{"compound": "trigonal SrGaGeH", "space_group": "P3m1, #156", "system": "biaxially strained by +1.5% in the (0001) plane", "method": "PBEsol", "shear modulus (Hill average) [GPa]": 40.11, "Young's modulus (Hill average) [GPa]": 93.34, "elastic constant C11 [GPa]": 124.4, "elastic constant C12 [GPa]": 22.79, "elastic constant C13 [GPa]": 20.90, "elastic constant C33 [GPa]": 61.13}
{"compound": "tetragonal YNi₂", "space_group": "I4/mmm, #139", "method": "r2SCAN", "calculated band gap [eV]": 0.00}